Compound & Symmetry & Theory & Remark & Result \\
\hline
MgCdZn$_{2}$O$_{4}$ & Amm2 & DFT (PBE) & - & volume of the unit cell 224.4 Å³; number of formula units Z 2; volume per atom 14.03 Å³ \\
LiNbPt$_{2}$ & P4/mmm & TPSS & - & cell volume V (4 atoms) 58.29 Å³; volume per atom 14.57 Å³ \\
CsBa$_{2}$SnS$_{4}$Cl & P2$_{1}$/c & r2SCAN+rVV10 & - & volume of the unit cell (Z = 4) 1104 Å³ \\
Fe5Cu4 & I4/mmm & DFT (r2SCAN) & - & volume of the unit cell 211.9 Å³; number of atoms in the cell 18 \\
Lu$_{2}$TeS$_{2}$ & Immm & HSE06+D3 & - & unit cell volume (Z = 2) 271.1 Å³; volume per atom 27.11 Å³ \\
InGa$_{5}$BSb$_{7}$ & R3m & DFT (PBEsol) & - & unit cell volume (hexagonal axes, 42 atoms) 1169 Å³ \\
CuCAsS & R3m & hybrid DFT (HSE06) & - & unit cell volume (hexagonal axes) 258.4 Å³; number of formula units Z 3 \\
Ni$_{3}$Sn$_{4}$ & C2/m & r2SCAN+SOC & - & unit cell volume (Z = 2) 247.7 Å³ \\
Ti$_{3}$MoRu$_{3}$Co & P4mm & HSEsol & doubtful & cell volume V 110.4 Å³; number of formula units Z 1 \\
ScIr3B2 & P6/mmm & hybrid DFT (HSE06) & - & conventional cell volume (6 atoms) 76.35 Å³ \\
Ti$_{2}$CrSi$_{2}$ & P4/mbm & DFT (LDA) & - & conventional cell volume 134.9 Å³; number of formula units Z 2; volume per atom 13.49 Å³ \\
bismuth antimonate & P-4m2 & DFT (LDA) & - & conventional cell volume (Z = 1) 74.09 Å³ \\